First-principles data

Compound & Symmetry & Case & Theory & Remark & ω_max(Γ) [cm^-1] \\
\hline
V5Cu & Cmmm & - & GGA-PBEsol & without LO-TO splitting & 280 \\
Cd3ZnSe3Te & Cm & at 4.5 GPa & Stillinger-Weber (force field) & without LO-TO splitting & 317 \\
Sr2TaZrO6 & R-3 & - & MACE-MPA-0 (machine-learned potential) & without LO-TO splitting & 663 \\
Cd6SSe4Te & P3m1 & - & PET-OMat-S (machine-learned potential) & without LO-TO splitting & 204 \\
rock-salt yttrium(III) nitride & - & - & r2SCANh & without LO-TO splitting & 202 \\
Pb5STe4 & C2/m & - & SevenNet-l3i5 (machine-learned potential) & without LO-TO splitting & 146 \\
LuInNb2O8 & Cm & - & MACE-MPA-0 (machine-learned potential) & without LO-TO splitting & 858 \\
Sc6Sn2SiTe3 & C2/m & at 0.5 GPa & GGA-PBEsol & without LO-TO splitting & 308 \\